Computed values

Within DFT (PBEsol), intermetallic CrFe$_{5}$Pd$_{4}$ (Cmmm) (remark: doubtful) is found to have an average nearest-neighbor distance around Fe (CN = 8) of 2.502 Å.